DFT results

We ran HSEsol on Sn$_{2}$GeRuS$_{4}$ [P1] and found that its magnetic moment is 0.00 μB per formula unit.
When BaPbAl$_{4}$O$_{8}$ [Pm] is calculated with r2SCAN meta-GGA, the net magnetic moment is 0.00 μB per formula unit.
When FeGa$_{2}$VO$_{6}$ [C2/c] is calculated with r2SCAN+U, the total magnetic moment per formula unit is 0.00 μB.
We ran r2SCAN meta-GGA on Cd$_{3}$Nd [Fm-3m] (remark: not the ground state) and found that its total spin moment is 3.71 μB per formula unit.
When Ga$_{15}$TcON$_{15}$ [Cm] is calculated with r2SCAN meta-GGA, the total magnetic moment is 0.00 μB/formula unit.
We ran DFT (PBE) on TiMnRh2 [Fm-3m] and found that its magnetic moment is 4.79 μB per formula unit.
We ran HSEsol on SmIr$_{2}$Sn$_{2}$ [I4/mmm] (remark: another spin order may be lower) and found that its total magnetic moment per formula unit is 6.0 μB.
We ran r2SCAN+U+rVV10 on Mn$_{2}$AtCl$_{3}$ [P-3m1] and found that its net magnetic moment is 0.00 μB per formula unit.
We ran r2SCAN meta-GGA on CaNiBN [P4/nmm] and found that its total magnetic moment is 0.00 μB/formula unit.
We ran DFT (PBEsol) on Au$_{4}$Ni$_{3}$ [I4/mmm] and found that its total spin moment per formula unit is 0.89 μB.
We ran r2SCAN meta-GGA on V5Si14 [C2] and found that its net moment is 0.00 μB/formula unit.
When RbNaAu$_{2}$Te$_{2}$ [Pmma] is calculated with r2SCAN+rVV10, the total magnetic moment per formula unit is 0.00 μB.